Simulation summary

| formula | space group | theory | ion-clamped dielectric constant from the HSE06 hybrid functional |
|---|---|---|---|
| Al2GeS | No. 122 | HSE06, on the structure from r²SCAN | 8.68 |